| crystal | space group | method | result |
|---|---|---|---|
| AuTi4AsO2 | P-6m2 | DFT (LDA) | cell volume 100.8 Å³; number of atoms in the cell 8 |
| VLi2F4 | Imma | r²SCAN+U | unit cell volume 296.5 Å³; number of atoms in the cell 28 |
| AlNi6Mn | Fm-3m | DFT-r2SCAN | volume of the conventional unit cell (32 atoms) 353.6 Å³; volume per atom 11.05 Å³ |
| inyoite (CaB3O3(OH)5·4H2O) | - | MS2 | cell volume (116 atoms) 987.2 Å³ |
| Ti2BiO6 | P-1 | r²SCAN+rVV10 | cell volume (18 atoms) 220.3 Å³ |
| HgTl2SiSe4 | I-42m | DFT-r2SCAN | unit-cell volume 443.4 Å³; number of atoms in the cell 16 |
| NbTaO5 | Pm | PET-MAD-S 1.6+D3(BJ) (machine-learned potential) | unit-cell volume 96.10 Å³; number of atoms in the cell 7 |
| SnAlTi6 | P4/mmm | PET-OMAD-S (machine-learned potential) | volume of the conventional unit cell 133.9 Å³; number of formula units Z 1; volume per atom 16.73 Å³ |